Calculated properties

TaMo4 [Fmmm] / EAM (force field) / cell volume: 320.3 Å³ / number of formula units Z: 4 / volume per atom: 16.01 Å³
Cs2TiBr6 [Fm-3m] / HSEsol / unit cell volume: 1211 Å³ / number of formula units Z: 4
Ba2Y2O4IBr [P4mm] / HSE06 hybrid DFT / conventional cell volume: 470.6 Å³ / number of formula units Z: 2
ErBiCl6 [C2] / r2SCAN+rVV10 / unit cell volume: 479.7 Å³ / number of formula units Z: 2
Ni2Ge [P4/nmm] / r2SCAN meta-GGA / volume of the unit cell: 72.60 Å³ / number of formula units Z: 2
LuGaTe2 [Fd-3m] / r2SCAN meta-GGA / cell volume V (Z = 16): 1933 Å³
CaMg5AlGa [C2/c] / HSE06 hybrid DFT / volume of the unit cell (Z = 4): 758.6 Å³
WSi2C3 [P3m1] / DFT (PBEsol) / unit cell volume: 66.70 Å³ / number of formula units Z: 1